Computed values

Formula & Symmetry & Functional & Formation energy [eV per atom] \\
\hline
potassium silver nickel chloride (KAg$_2$NiCl$_8$) & P$\bar{1}$ & r²SCAN+U+rVV10 & -0.8 \\
sodium samarium terbium sulfide (Na$_3$SmTb$_2$S$_6$) & C2/m & r2SCAN & -2.1 \\